Calculated properties

[rev-vdW-DF2] W2Mo2Se7Te in Pm, monoclinic: unit cell volume = 254.9 Å³, number of formula units Z = 1, volume per atom = 21.24 Å³
[MS-B86bl] SnSi2CGe2 in I-4m2: volume of the unit cell (12 atoms) = 229.6 Å³
[MS0] Mg2Zn2STe3 in Pmm2: volume of the unit cell = 227.1 Å³, number of formula units Z = 1
[DFT (r2SCAN)] Fe3Ni5 in Cmmm, orthorhombic: unit cell volume (16 atoms) = 176.2 Å³
[vdW-DF-cx] GeMoSe4 in P-3m1, trigonal: volume of the unit cell (12 atoms) = 254.2 Å³
[SevenNet-l3i5 (machine-learned potential)] VAl2Ge in P4/mmm: unit cell volume (4 atoms) = 59.99 Å³
[r2SCAN+U] ZnCoCrO4 in P-4m2, tetragonal: unit cell volume (28 atoms) = 275.8 Å³
[DFT (PBEsol)] CsP2 in P21/m, monoclinic: unit-cell volume (Z = 2) = 213.3 Å³
[CHGNet 0.3.0 (machine-learned potential)] Ca3Fe2CuO8 in Pmmm, orthorhombic: volume of the unit cell = 167.9 Å³, number of atoms in the cell = 14
[PET-OMat-S (machine-learned potential)] In2TeSe in R3m: unit cell volume (hexagonal axes) = 352.2 Å³, number of formula units Z = 3
[r2SCAN+rVV10] HfMo2O8 in P-3m1, trigonal: cell volume (Z = 1) = 165.4 Å³
[DFT (PBEsol)] Hf2Zr2C in P4/mmm, tetragonal: unit-cell volume (5 atoms) = 93.70 Å³
[PBE+D3] CdZnSe2 in P3m1, trigonal: conventional cell volume = 101.6 Å³, number of formula units Z = 1
[DFT (r2SCAN)] Co2VGeSi2 in P4/mmm, tetragonal: unit cell volume = 71.08 Å³, number of atoms in the cell = 6, volume per atom = 11.85 Å³
[optB86b-vdW] La2N in R-3m: conventional cell volume (hexagonal axes) = 230.4 Å³, number of atoms in the cell = 9
[DFT (r2SCAN)] HfPt3B2 in P6/mmm: conventional cell volume = 80.88 Å³, number of formula units Z = 1, volume per atom = 13.48 Å³
[r2SCAN+rVV10] AgTcCl6 in R-3, rhombohedral: unit cell volume (hexagonal axes) = 535.4 Å³, number of atoms in the cell = 24
[DFT (PBEsol)] EuAg2Si2 in I4/mmm: conventional cell volume (Z = 2) = 186.5 Å³
[r2SCAN+U] NaNi2IO6 in R3, rhombohedral: cell volume V (hexagonal axes, 30 atoms) = 333.9 Å³, volume per atom = 11.13 Å³
[DFT (r2SCAN)] HfPd in Cmcm, orthorhombic: unit cell volume = 147.8 Å³, number of formula units Z = 4, volume per atom = 18.48 Å³
[DFT (r2SCAN)] ZrGeTe in Pnma, orthorhombic: volume of the unit cell (12 atoms) = 263.5 Å³
[DFT (r2SCAN)] CaCoAuGe2 in I-4m2, tetragonal: unit cell volume = 184.7 Å³, number of formula units Z = 2
[optB88-vdW] YIr in P63/mmc, hexagonal: unit cell volume (Z = 2) = 91.48 Å³
[DFT (r2SCAN)] NpRh2Ge2 in I4/mmm, tetragonal: cell volume = 179.1 Å³, number of formula units Z = 2, volume per atom = 17.91 Å³